Simulation summary

* AlMgLiTeO6 in #146: DFT (r2SCAN) heat of formation -2.29 eV/atom
* K2Ga2O9P2 in #2: hybrid DFT (HSE06) calculated bandgap 5.90 eV